WP [I4_1md] was studied in PBEsol, where its volume of the conventional unit cell equals 114.5 Å³ and its number of atoms in the cell equals 8.